DFT-PBEsol run on InLi2Ni (F-43m, cubic) finished: unit cell volume = 229.5 Å³, number of formula units Z = 4, volume per atom = 14.34 Å³
r²SCAN+U run on GaO4V2 (P2/c, monoclinic) finished: conventional cell volume = 444.4 Å³, number of atoms in the cell = 42
optB88-vdW run on Mg2S3Sr (P-3m1, trigonal) finished: cell volume V = 126.3 Å³, number of formula units Z = 1, volume per atom = 21.05 Å³
DFT (r2SCAN) run on ordered Ta0.2Nb0.8Ru (P4/m, tetragonal) finished: unit-cell volume = 158.4 Å³, number of atoms in the cell = 10
DFT-PBEsol run on MoNb2O6 (P4_2/mnm, tetragonal) finished: conventional cell volume = 204.7 Å³, number of atoms in the cell = 18
r²SCAN+rVV10 run on Ge2PSbTe6 (Pm, monoclinic) finished: unit-cell volume = 285.5 Å³, number of formula units Z = 1
MACE-MPA-0 (machine-learned potential) run on HfPtGe2 (Pmn21) finished: cell volume (Z = 2) = 145.9 Å³, volume per atom = 18.24 Å³
DFT (r2SCAN) run on BrH3Li4O3 (P2_1/m, monoclinic) finished: unit-cell volume = 262.9 Å³, number of atoms in the cell = 22, volume per atom = 11.95 Å³
DFT-PBEsol run on RuV2W (Fm-3m, cubic) finished: unit cell volume = 218.0 Å³, number of formula units Z = 4
r²SCAN+rVV10 run on MoSe (P6_3/m, hexagonal) finished: unit cell volume = 273.0 Å³, number of formula units Z = 6
LAK run on Co3MoPt4 (I4/mmm, tetragonal) finished: unit cell volume (16 atoms) = 232.6 Å³
DFT-PBEsol run on HfO8SiSn2 (C2/m, monoclinic) finished: cell volume = 264.9 Å³, number of formula units Z = 2, volume per atom = 11.04 Å³
PET-MAD-S 1.6 (machine-learned potential) run on AgAu4Sb (C2/m, monoclinic) (remark: doubtful: it relaxed to a cell whose proportions differ from the given one's by over 8%) finished: unit cell volume = 228.3 Å³, number of formula units Z = 2
DFT-PBEsol run on IrMo (Pmma, orthorhombic) finished: unit-cell volume = 174.2 Å³, number of formula units Z = 6, volume per atom = 14.52 Å³
r²SCAN+rVV10 run on AlO3Y (R-3c, rhombohedral) finished: cell volume (hexagonal axes) = 300.6 Å³, number of atoms in the cell = 30
PET-OMat-S+D3(BJ) (machine-learned potential) run on KRbS4Sb2 (C2, monoclinic) finished: conventional cell volume = 480.0 Å³, number of formula units Z = 2
DFT (r2SCAN) run on PdPt3Si4 (P-1, triclinic) finished: cell volume V = 239.9 Å³, number of atoms in the cell = 16
DFT (r2SCAN) run on BFe2Mn4Si2 (Amm2, orthorhombic) finished: unit-cell volume (Z = 2) = 208.6 Å³, volume per atom = 11.59 Å³
DFT (LDA) run on In5AlN3P3 (P3m1) finished: cell volume (12 atoms) = 225.2 Å³
hybrid DFT (HSE06) run on AsMo (P4/nmm, tetragonal) finished: unit cell volume (Z = 2) = 60.88 Å³, volume per atom = 15.22 Å³
HSEsol run on Cs2CdI2Cl2 (I4/mmm) finished: cell volume = 529.3 Å³, number of formula units Z = 2
DFT (r2SCAN) run on Au4LaY5 (P4/mmm, tetragonal) finished: volume of the conventional unit cell = 256.6 Å³, number of atoms in the cell = 10
DFT (r2SCAN) run on NbS2 (P4_2/mnm, tetragonal) finished: unit cell volume = 122.5 Å³, number of formula units Z = 2, volume per atom = 20.42 Å³
MS-B86bl run on BPd2 (I4/mcm, tetragonal) finished: cell volume V = 139.6 Å³, number of formula units Z = 4
DFT (r2SCAN) run on TeZn (F-43m, cubic) finished: volume of the conventional unit cell (8 atoms) = 228.9 Å³
PET-OMat-S (machine-learned potential) run on AsCrMn (P4/nmm, tetragonal) finished: unit cell volume = 86.38 Å³, number of atoms in the cell = 6, volume per atom = 14.40 Å³
rev-vdW-DF2 run on Sn4P3 (R-3m) finished: volume of the unit cell (hexagonal axes, 21 atoms) = 522.5 Å³
DFT (r2SCAN) run on AuBa2ClO2 (R-3m, rhombohedral) finished: conventional cell volume (hexagonal axes, 18 atoms) = 468.1 Å³, volume per atom = 26.00 Å³
r²SCAN+rVV10 run on Ni4RbS4Tl (P4/mmm, tetragonal) finished: unit cell volume = 182.5 Å³, number of atoms in the cell = 10, volume per atom = 18.25 Å³
PBE+U run on rhombohedral B4Cr3GdO12 finished: unit cell volume (hexagonal axes, 60 atoms) = 610.8 Å³
PBE+D3(BJ) run on SeTeW (P-6m2, hexagonal) finished: unit cell volume (Z = 2) = 131.8 Å³
DFT (r2SCAN) run on defect chalcopyrite Ga2HgS4 finished: cell volume (Z = 2) = 320.2 Å³, volume per atom = 22.87 Å³